Crystal & Symmetry & Method & Result \\
\hline
YSi5 & P-1 & r²SCAN & net magnetic moment 0.00 μB/formula unit \\
CrTiO3 & P-1 & r²SCAN+U & total magnetic moment 0.00 μB per formula unit \\